{"formula": "ZnHgSe2", "sg": "P3m1", "xc": "Stillinger-Weber (force field)", "cell volume [Å³]": 101.1, "number of formula units Z": 1, "volume per atom [Å³]": 25.27}
{"formula": "M-YTaO4", "sg": "C2/c", "xc": "r²SCAN+D3(BJ)-ATM", "unit cell volume (24 atoms) [Å³]": 292.4}
{"formula": "SnHgZn2S4", "sg": "I-42m", "xc": "DFT (PBEsol)", "cell volume (Z = 2) [Å³]": 378.0}
{"formula": "K8Na3Tl13", "sg": "R-3m", "xc": "DFT (r2SCAN)", "unit cell volume (hexagonal axes, 72 atoms) [Å³]": 2508, "volume per atom [Å³]": 34.83}
{"formula": "CsKAg2F6", "sg": "I422", "xc": "DFT-LDA", "remark": "doubtful", "volume of the conventional unit cell [Å³]": 314.3, "number of formula units Z": 2, "volume per atom [Å³]": 15.72}
{"formula": "Mn2Co4HgGe", "sg": "R-3m", "xc": "SevenNet-l3i5 (machine-learned potential)", "cell volume V (hexagonal axes) [Å³]": 300.8, "number of atoms in the cell": 24, "volume per atom [Å³]": 12.53}
{"formula": "BaFe12O19", "sg": "P63/mmc", "xc": "LAK", "unit cell volume [Å³]": 711.7, "number of atoms in the cell": 64}
{"formula": "Na2Ba2O3", "sg": "R-3m", "xc": "r²SCAN+rVV10", "volume of the unit cell (hexagonal axes, Z = 3) [Å³]": 364.8}
{"formula": "As4SSe5", "sg": "C2/m", "xc": "DFT (r2SCAN)", "cell volume V (20 atoms) [Å³]": 486.1, "volume per atom [Å³]": 24.30}
{"formula": "TaCrPt6", "sg": "P4/mmm", "xc": "DFT (r2SCAN)", "unit cell volume [Å³]": 122.5, "number of atoms in the cell": 8}
{"formula": "BeHg2ZnTe4", "sg": "Pmm2", "xc": "DFT (r2SCAN)", "volume of the conventional unit cell (8 atoms) [Å³]": 241.2, "volume per atom [Å³]": 30.15}
{"formula": "L12 Pt3Ag", "xc": "HSEsol", "unit cell volume (Z = 1) [Å³]": 60.40}
{"formula": "MgMnRh2", "sg": "Fm-3m", "xc": "BLYP", "remark": "not the ground state", "unit cell volume (16 atoms) [Å³]": 242.8}
{"formula": "TaCr2", "sg": "Fd-3m", "xc": "GAM", "volume of the conventional unit cell (24 atoms) [Å³]": 330.0, "volume per atom [Å³]": 13.75}
{"formula": "CuPd3O4", "sg": "P2/m", "xc": "r²SCAN+U", "volume of the unit cell (8 atoms) [Å³]": 94.56}
{"formula": "CaB2C6", "sg": "P6/mmm", "xc": "r²SCAN+rVV10", "unit-cell volume [Å³]": 102.5, "number of atoms in the cell": 9}
{"formula": "TiCo2Ni", "sg": "Cmmm", "xc": "EAM (force field)", "unit cell volume [Å³]": 99.96, "number of formula units Z": 2}
{"formula": "Zr2FeNiGa2", "sg": "Pmn21", "xc": "DFT (PBE)", "volume of the unit cell (Z = 2) [Å³]": 190.9, "volume per atom [Å³]": 15.91}
{"formula": "Na3Cr5O8", "sg": "P2/m", "xc": "r²SCAN+U", "unit cell volume (16 atoms) [Å³]": 164.3}
{"formula": "C7H6N4S", "sg": "P-1", "xc": "PET-OMat-S+D3(BJ) (machine-learned potential)", "unit cell volume (36 atoms) [Å³]": 392.3}
{"formula": "Cu2AlS3", "sg": "Cc", "xc": "r²SCAN+rVV10", "volume of the conventional unit cell (Z = 4) [Å³]": 429.8}
{"formula": "CdGeFe4O8", "sg": "F-43m", "xc": "DFT (PBE)", "conventional cell volume (Z = 4) [Å³]": 647.8}
{"formula": "BaYSe2H", "sg": "P4/mmm", "xc": "hybrid DFT (HSE06)", "cell volume [Å³]": 131.8, "number of formula units Z": 1}
{"formula": "Ga3N2P", "sg": "P3m1", "xc": "RPBE", "cell volume (6 atoms) [Å³]": 90.88}
{"formula": "Cu2InAlS3Se", "sg": "P1", "xc": "PET-OMat-S (machine-learned potential)", "conventional cell volume [Å³]": 167.8, "number of formula units Z": 1}
{"formula": "HfSiC2", "sg": "P3m1", "xc": "DFT (PBEsol)", "unit-cell volume [Å³]": 103.6, "number of atoms in the cell": 8}
{"formula": "AlGa4N3As2", "sg": "P1", "xc": "DFT (PBEsol)", "unit-cell volume (Z = 1) [Å³]": 148.7}
{"formula": "Au2ThF8", "sg": "P-1", "xc": "r²SCAN+rVV10", "cell volume V (Z = 1) [Å³]": 162.2, "volume per atom [Å³]": 14.75}
{"formula": "NbAu4", "sg": "I4/m", "xc": "DFT (PBEsol)", "unit-cell volume (10 atoms) [Å³]": 169.5}
{"formula": "SiO2", "sg": "C2", "xc": "optB88-vdW", "unit cell volume (24 atoms) [Å³]": 408.5}
{"formula": "Rb4Li2BiSb", "sg": "Amm2", "xc": "hybrid DFT (HSE06)", "volume of the unit cell [Å³]": 650.0, "number of atoms in the cell": 16}
{"formula": "RuCuAl4", "sg": "P4/mcc", "xc": "DFT (r2SCAN)", "remark": "doubtful", "volume of the unit cell [Å³]": 197.7, "number of atoms in the cell": 12}